DFT results

Q: What does a learned potential, harmonic, on a structure that the potential relaxed and DFT didn't give for OsB (space group P$\bar{6}$m2, no. 187)?
A: The ratio of the lowest phonon gap's upper edge to its lower (1 if there is no gap) by a learned potential is 2, the zero-point energy by a learned potential is 72.9 meV per atom and the vibrational entropy at 298 K by a learned potential is 35.8 J/(mol K).

Q: What does PET-MAD, harmonic, on a structure that the potential relaxed and DFT didn't give for Lu$_{2}$ZrO$_{5}$ (space group Cmcm, no. 63)?
A: The ratio of the lowest phonon gap's upper edge to its lower (1 if there is no gap) by a learned potential is 1, the zero-point energy by a learned potential is 60.0 meV per atom and the vibrational entropy at 298 K by a learned potential is 173.6 J/(mol K).

Q: What does PET-MAD, harmonic, on a structure that the potential relaxed and DFT didn't give for Ti$_{2}$TaN$_{2}$ (space group Cmce, no. 64)?
A: The ratio of the lowest phonon gap's upper edge to its lower (1 if there is no gap) by a learned potential is 1.49, the zero-point energy by a learned potential is 64.8 meV per atom and the vibrational entropy at 298 K by a learned potential is 96.0 J/(mol K).

Task: estimate the PET-MAD, harmonic, on a structure that the potential relaxed and DFT didn't result for Sr$_{3}$O$_{2}$(SO$_{4}$) (space group P$\bar{1}$, no. 2).
Answer: ratio of the lowest phonon gap's upper edge to its lower (1 if there is no gap) by a learned potential 1.16, zero-point energy by a learned potential 66.9 meV per atom and vibrational entropy at 298 K by a learned potential 247 J/(mol K)

Task: estimate the a learned potential, harmonic, on a structure that the potential relaxed and DFT didn't result for Na$_{2}$MgMnF$_{6}$ (space group Pna2$_{1}$, no. 33).
Answer: ratio of the lowest phonon gap's upper edge to its lower (1 if there is no gap) by a learned potential 1, zero-point energy by a learned potential 48.1 meV per atom and vibrational entropy at 298 K by a learned potential 246 J/(mol K)

Task: estimate the a learned potential, harmonic, on a structure that the potential relaxed and DFT didn't result for ScTaCN (space group P4/nmm, no. 129).
Answer: ratio of the lowest phonon gap's upper edge to its lower (1 if there is no gap) by a learned potential 1.06, zero-point energy by a learned potential 73.4 meV per atom and vibrational entropy at 298 K by a learned potential 67.2 J/(mol K)

Q: What does PET-MAD, harmonic, on a structure that the potential relaxed and DFT didn't give for Cu$_{2}$RuS$_{3}$ (space group Pca2$_{1}$, no. 29)?
A: The ratio of the lowest phonon gap's upper edge to its lower (1 if there is no gap) by a learned potential is 1.08, the zero-point energy by a learned potential is 41.1 meV per atom and the vibrational entropy at 298 K by a learned potential is 174.0 J/(mol K).

Q: What does PET-OMat, harmonic, on a structure that the potential relaxed and DFT didn't give for SrScO (space group P2/m, no. 10)?
A: The ratio of the lowest phonon gap's upper edge to its lower (1 if there is no gap) by a learned potential is 1, the zero-point energy by a learned potential is 41.1 meV per atom and the vibrational entropy at 298 K by a learned potential is 94.2 J/(mol K).